Computed values

r2SCAN+rVV10 gives AgSbTe in C2/m a volume of the conventional unit cell (12 atoms) of 335.6 Å³.

DFT (PBE) predicts that Cr5TlTe6Se2 in C2/m has a conventional cell volume (28 atoms) of 718.8 Å³.

MACE-MPA-0 (machine-learned potential) gives AgAu in Pmma a unit cell volume of 72.02 Å³ and a number of atoms in the cell of 4.

r2SCAN+D3(BJ) predicts that Sn2MgO3 in Pmmn has a volume of the conventional unit cell of 204.8 Å³ and a number of formula units Z of 2.

DFT (PBEsol) gives half-Heusler BiCuMg a unit cell volume (Z = 4) of 254.5 Å³.

r2SCAN meta-GGA gives Mo2PbAg2O8 in R-3m a unit-cell volume (hexagonal axes, Z = 3) of 590.0 Å³.

DFT (PBEsol) predicts that YRuIrSn in F-43m has a volume of the unit cell of 280.0 Å³ and a number of formula units Z of 4.

PBE+D3(BJ) gives WHf2MoS5Se3 in Pm a cell volume V of 241.8 Å³ and a number of atoms in the cell of 12.

r2SCAN+rVV10 predicts that K2AsTe2 in Pnma has a volume of the unit cell of 1475 Å³ and a number of formula units Z of 8.

DFT (PBEsol) gives Ga3PAsSb in C222 a unit cell volume of 566.0 Å³ and a number of atoms in the cell of 24.

HSE06 hybrid DFT gives HgLaMg2P3 in P63/mmc a volume of the unit cell of 335.5 Å³, a number of formula units Z of 2 and a volume per atom of 23.96 Å³.

SCAN+rVV10 gives PbSiS2Se2 in C2 a cell volume V (Z = 2) of 325.3 Å³.

SCAN+rVV10 predicts that CdSrO2 in P3121 has a cell volume V of 214.1 Å³ and a number of atoms in the cell of 12.

DFT (PBEsol) predicts that half-Heusler PtLuSb in F-43m has a unit cell volume of 269.0 Å³, a number of formula units Z of 4 and a volume per atom of 22.42 Å³.

r2SCAN meta-GGA gives ZrHf3Y4Sb4 in C2/m a cell volume of 602.7 Å³, a number of formula units Z of 2 and a volume per atom of 25.11 Å³.

HSE06 hybrid DFT gives CuSrAsF in P4/nmm a cell volume V (Z = 2) of 146.8 Å³.

PET-OMAD-S (machine-learned potential) gives Al3Cu2La in P6/mmm a unit-cell volume of 102.9 Å³, a number of formula units Z of 1 and a volume per atom of 17.16 Å³.

DFT (PBE) gives Y2La2N3F3 in Pm a cell volume V of 172.9 Å³ and a number of formula units Z of 1.

r2SCAN+D4 predicts that β-hafnium nitride bromide has a unit-cell volume (hexagonal axes) of 334.4 Å³ and a number of formula units Z of 6.

r2SCAN meta-GGA gives MnScSi2 in Pbam a cell volume V (Z = 12) of 712.8 Å³.

DFT (PBEsol) gives Hg2Y in P-62m a volume of the unit cell (Z = 3) of 207.5 Å³.

HSE06 hybrid DFT gives AuCa2O2Cl in R-3m a unit cell volume (hexagonal axes) of 343.0 Å³, a number of atoms in the cell of 18 and a volume per atom of 19.06 Å³.

r2SCAN meta-GGA gives Ga3AgPd4Sr2 in P-4m2 a unit-cell volume of 202.6 Å³, a number of formula units Z of 1 and a volume per atom of 20.26 Å³.

r2SCAN meta-GGA gives GaMo4Ta in Cmmm a cell volume V of 190.2 Å³, a number of atoms in the cell of 12 and a volume per atom of 15.85 Å³.

r2SCAN meta-GGA predicts that D022 tantalum trialuminide has a cell volume V of 125.1 Å³ and a number of atoms in the cell of 8.

MACE-MPA-0+D3(BJ) (machine-learned potential) gives HgAg2SiSe2Te2 in Aem2 a volume of the unit cell (Z = 4) of 904.7 Å³.

r2SCAN+rVV10 predicts that Au2HgSiSe3S in Cm has a cell volume V of 386.1 Å³, a number of atoms in the cell of 16 and a volume per atom of 24.13 Å³.

r2SCAN meta-GGA gives eitelite Na2MgC2O6 a conventional cell volume (hexagonal axes) of 341.9 Å³ and a number of atoms in the cell of 33.

DFT (PBE) predicts that γ′-Co3Ti has a cell volume V (4 atoms) of 47.02 Å³.

PET-OMAD-S (machine-learned potential) gives cinnabar-type HgSe in P3221 a unit cell volume (6 atoms) of 152.0 Å³.

r2SCAN meta-GGA predicts that Nb2Ba2O7 in P-1 has a unit cell volume (44 atoms) of 788.0 Å³ and a volume per atom of 17.91 Å³.

r2SCAN+U predicts that NiCoF6 in R-3 has a unit cell volume (hexagonal axes) of 278.4 Å³ and a number of formula units Z of 3.